DFT results

ordered Hf0.5Zr0.5O2 (Pc), Y incorporated on the Zr sublattice neighboring Ga incorporated on the Hf sublattice, an ordered alloy / HSE06 hybrid DFT (remark: the host may rearrange around Ga_Hf–Y_Zr(+2); shallow levels aren't counted) / highest stable charge: 2 e
diamond (carbon), interstitial C neighboring substitutional Mg / HSE06 hybrid DFT (remark: Mg_C–C_i(+2) has rearranged away from the named sites; shallow levels aren't counted) / highest stable charge: 2 e
monoclinic zirconia (P21/c), N incorporated on the O sublattice neighboring Hf incorporated on the Zr sublattice / HSE06 hybrid DFT (remark: Hf_Zr–N_O(+5) may not be converged; shallow levels aren't counted) / highest stable charge: 5 e
gallium nitride (GaN), H interstitial neighboring F incorporated on the N sublattice / HSE06 hybrid DFT (remark: shallow levels aren't counted) / highest stable charge: 3 e / lowest stable charge: 1 e
β-Si3N4 (P63/m), C on N's site next to Ge on Si's site / HSE06 hybrid DFT (remark: shallow levels aren't counted) / highest stable charge: 1 e
monoclinic hafnium oxide (P21/c), La incorporated on the Hf sublattice neighboring In incorporated on the Hf sublattice / HSE06 hybrid DFT (remark: the host may rearrange around In_Hf–La_Hf(+2); shallow levels aren't counted) / highest stable charge: 2 e
4H-silicon carbide, Sc incorporated on the Si sublattice neighboring P incorporated on the C sublattice / HSE06 hybrid DFT (remark: shallow levels aren't counted) / highest stable charge: 1 e / lowest stable charge: 0 e
aluminum nitride (AlN), vacancy on the N sublattice neighboring Y incorporated on the Al sublattice / HSE06 hybrid DFT (remark: shallow levels aren't counted) / highest stable charge: 3 e / lowest stable charge: -2 e
alpha-tin monoxide, Ga incorporated on the Sn sublattice / HSE06 hybrid DFT (remark: shallow levels aren't counted) / highest stable charge: 1 e / lowest stable charge: -1 e
rutile tin dioxide (P42/mnm), Sb incorporated on the Sn sublattice neighboring Ga incorporated on the Sn sublattice / HSE06 hybrid DFT (remark: shallow levels aren't counted) / highest stable charge: 2 e / lowest stable charge: 0 e
hexagonal germanium dioxide, Hf incorporated on the Ge sublattice neighboring Hf incorporated on the Ge sublattice / HSE06 hybrid DFT (remark: shallow levels aren't counted) / highest stable charge: 1 e / lowest stable charge: 0 e
beta-Ga2O3 (C2/m), Mg on Ga's site next to Si on Ga's site / HSE06 hybrid DFT (remark: shallow levels aren't counted) / highest stable charge: 1 e / lowest stable charge: 0 e
CuAu-I ordered InGaAs2 (P-4m2), Te on As's site next to interstitial H, an ordered alloy / HSE06 hybrid DFT (remark: shallow levels aren't counted) / highest stable charge: 2 e
zinc-blende Si0.5Ge0.5, vacancy on the Si sublattice, an ordered alloy / HSE06 hybrid DFT (remark: shallow levels aren't counted) / highest stable charge: 1 e / lowest stable charge: -3 e